First-principles data

| Formula | Space group | Functional | Result |
|---|---|---|---|
| Ga4Bi3As | P-43m | r²SCAN+rVV10 | unit-cell volume 232.5 Å³; number of atoms in the cell 8; volume per atom 29.06 Å³ |
| Ti2Ru4Ni2Al3Si | I4mm | r2SCAN | unit-cell volume 315.0 Å³; number of atoms in the cell 24 |
| thallous bromide (TlBr) | F-43m | r2SCAN | unit-cell volume 408.5 Å³; number of formula units Z 4; volume per atom 51.06 Å³ |
| FeCoPd | P3m1 | EAM (force field) | unit-cell volume 38.08 Å³; number of atoms in the cell 3 |
| Ba3Fe3N5 | P-1 | r2SCAN | unit-cell volume (22 atoms) 372.0 Å³ |
| Ba23HgSb8(BO3)8 | P3m1 | r2SCAN | unit-cell volume 1590 Å³; number of formula units Z 1; volume per atom 24.85 Å³ |
| SnGeSe2 | P4/mmm | r2SCAN | unit-cell volume (4 atoms) 99.30 Å³ |
| TiW2S8 | P-3m1 | rev-vdW-DF2 | unit-cell volume (Z = 1) 260.6 Å³ |